{"compound": "Y3IrAg2", "space_group": "P-3m1", "method": "PET-OMAD-S (machine-learned potential)", "conventional cell volume [Å³]": 128.6, "number of formula units Z": 1}
{"compound": "MgIn2SeSTe2", "space_group": "Cm", "method": "DFT-r2SCAN", "conventional cell volume [Å³]": 443.4, "number of atoms in the cell": 14}
{"compound": "Fe2CoNi", "space_group": "P4mm", "method": "EAM (force field)", "conventional cell volume (Z = 3) [Å³]": 136.4, "volume per atom [Å³]": 11.37}
{"compound": "LaZn2", "space_group": "P63/mmc", "method": "DFT-r2SCAN", "conventional cell volume (Z = 4) [Å³]": 249.8}